Task: estimate the r2SCAN result for trigonal ordered Mg0.2Zn0.8Se (space group P3m1, trigonal).
Answer: isochoric heat capacity CV at T = 50 K 16.2 J/(mol K), isochoric heat capacity CV at T = 100 K 32.4 J/(mol K), isochoric heat capacity CV at T = 200 K 43.8 J/(mol K), isochoric heat capacity CV at T = 298 K 47.0 J/(mol K), isochoric heat capacity CV at T = 600 K 49.2 J/(mol K) and isochoric heat capacity CV at T = 1000 K 49.6 J/(mol K)

Task: estimate the r2SCAN+rVV10 result for Ca3AlSb3 (space group Pnma).
Answer: isochoric heat capacity CV at T = 50 K 63.0 J/(mol K), isochoric heat capacity CV at T = 100 K 121.1 J/(mol K), isochoric heat capacity CV at T = 200 K 156.8 J/(mol K), isochoric heat capacity CV at T = 298 K 165.9 J/(mol K), isochoric heat capacity CV at T = 600 K 172.2 J/(mol K) and isochoric heat capacity CV at T = 1000 K 173.6 J/(mol K)